Simulation summary

| Compound | Symmetry | Functional | Mean O NN distance [angstrom] |
|---|---|---|---|
| LaAuO3 | No. 11 | r²SCAN | 2.002 |